NiCuSi2 [Cmm2] by r2SCAN meta-GGA => calculated density 5.93 g/cc, formation energy with respect to competing phases 26 meV per atom, energy of cohesion 4.73 eV atom⁻¹, DOS(EF) 0.26 per eV per atom
GaAlSb2 [P-4m2] by r2SCAN+rVV10 => calculated density 4.90 g/cc, formation energy with respect to competing phases 3 meV per atom, energy of cohesion 3.30 eV atom⁻¹
amorphous Co42Fe39B19 (at.%) by r2SCAN meta-GGA (remark: a learned potential made the glass) => mass density (ρ) 7.87 g/cc
LaScHfO5 [Pbam] by r2SCAN meta-GGA => calculated density 6.65 g/cc, formation energy with respect to competing phases 70 meV per atom, energy of cohesion 7.35 eV atom⁻¹
CrVS3 [R-3] by r2SCAN meta-GGA => calculated density 3.82 g/cc, formation energy with respect to competing phases 40 meV per atom, energy of cohesion 4.50 eV atom⁻¹
Ba3Sb2O6 [P-1] by r2SCAN meta-GGA => calculated density 5.57 g/cc, formation energy with respect to competing phases -35 meV per atom, energy of cohesion 4.97 eV atom⁻¹
amorphous Si62Al31B7 oxide by r2SCAN+rVV10 (remark: a learned potential made the glass) => mass density (ρ) 2.29 g/cc
amorphous Hf0.39La0.31Zr0.3O0.961N0.589 by r2SCAN+rVV10 (remark: a learned potential made the glass) => mass density (ρ) 7.345 g/cc, modulus of elasticity 114.968 GPa, average cation CN 5.975, mean bond distance 2.259 Å, formation energy E_f -2.908 eV atom⁻¹